DFT results

Ba4Ni7PtP12 [P-1, no. 2] was studied in GGA-PBEsol, where its mean interatomic distance between nickel and its 4 nearest neighbouring atoms equals 2.187 angstrom.